Simulation summary

At the SevenNet-l3i5 (machine-learned potential) level, Ba₂NdRuO₆ in Fm3̄m, cubic shows a unit cell volume of 635.3 Å³, a number of atoms in the cell of 40 and a volume per atom of 15.88 Å³.